First-principles data

Ca2SnSe3 (space group No. 164) by optB88-vdW -> mean electron mass 0.24 electron masses
Zn2HgTe3 (space group No. 1), ε_[001] = +1.2%, uniaxial by r2SCAN -> longest distance from Hg to its first shell of neighbours 3.079 Å, mean transverse strain -0.464 %
La2GeMoO8 (space group No. 82), electrons by HSE06 + spin-orbit coupling -> Seebeck coefficient at 600 K (doping 1e+18 per cm³) -756 μV/K, Seebeck coefficient at 600 K (doping 1e+19 per cm³) -557 μV/K, Seebeck coefficient at 600 K (doping 1e+20 per cm³) -360 μV/K, Seebeck coefficient at 600 K (doping 1e+21 per cm³) -168 μV/K
HfZrO4 (space group Pc), Sc on Hf's site next to Sc on Hf's site, an ordered alloy by HSE06 (remark: the host may rearrange around Sc_Hf–Sc_Hf(+1); the host may rearrange around Sc_Hf(+1)) -> binding energy (positive if they attract) (Sc_Hf(0) + Sc_Hf(+1) → Sc_Hf–Sc_Hf(+1)) 1.11 eV
Ti3Ga/germanium(110) metal-semiconductor junction by r2SCAN -> interface energy 0.39 J/m²
Tl2Ba2CaCu2O8 (space group No. 139) by r2SCAN (remark: in its own antiferromagnetic order) -> net moment 0.00 μB per atom
VW2Pt8 (space group C2/m) by r2SCAN -> sizes of spin moments (with spin-orbit coupling, V) 1.47 μB
Ag2In2SiSe6 (space group Cc) by HSE06 + spin-orbit coupling -> undoped Seebeck coefficient (900 K) -648 μV/K
CaMg3O4 (space group No. 47) by r2SCAN -> mean Bader charge (Ca) 1.49 e, mean Bader charge (Mg) 1.74 e, mean Bader charge (O) -1.68 e
P63/mmc Zn(0001) on R-3m KErS2(0001), fit 2 by r2SCAN+rVV10 (remark: this method failed a lab check: work of separation) -> work of separation 0.298 J/m²
H2HgF4 (space group No. 12), pressure: 6 GPa by HSE06+D3 (remark: doubtful: two programs disagree under rVV10) -> calculated band gap 4.35 eV
RbGd(SeO4)2 (space group C2/m) by r2SCAN -> Curie Weiss temperature -0.43 K